With DFT (r2SCAN), we obtain for SrMgRh2Ga2 (P-3m1) a bulk modulus of 78 GPa.

Calculations on Tb2W2C3 (C2/m) with DFT (r2SCAN) yield a bulk modulus of 179 GPa.

With MACE-MPA-0 (machine-learned potential), we obtain for Ti4O (Pm-3m) a bulk modulus of 141 GPa.

With DFT (r2SCAN), we obtain for MgRuPtSn (Pmmm) a bulk modulus of 166 GPa.

With DFT (LDA), we obtain for Hg3SSeTe (Imm2) a bulk modulus of 55 GPa.

Calculations on Nb3CoMo4 (P4/mmm) with MACE-MPA-0 (machine-learned potential) yield a bulk modulus of 241 GPa.

Calculations on TaGa2Al (I4/mmm) with DFT (PBEsol) yield a bulk modulus of 139 GPa.

With DFT (r2SCAN), we obtain for ilmenite-type ZnTiO3 (R-3) a bulk modulus of 194 GPa.

Calculations on ZrTi4InGaC3 (R3m) with DFT (r2SCAN) yield a bulk modulus of 150 GPa.

With DFT (r2SCAN), we obtain for TaBe12 (I4/mmm) a bulk modulus of 140 GPa.

With hybrid DFT (HSE06), we obtain for MgZrHg (P4/nmm) a bulk modulus of 67 GPa.

Calculations on ScGaO3 (Pna2_1) with DFT (r2SCAN) yield a bulk modulus of 175 GPa.

Calculations on U2OsC2 (I4/mmm) with DFT (r2SCAN) yield a bulk modulus of 191 GPa.

With AM05, we obtain for CrAs (Pnma) a bulk modulus of 123 GPa.

With DFT (r2SCAN), we obtain for LiGaSi2O6 clinopyroxene (C2/c) a bulk modulus of 130 GPa.

With DFT (r2SCAN), we obtain for MnFe3P4 (Pm) a bulk modulus of 159 GPa.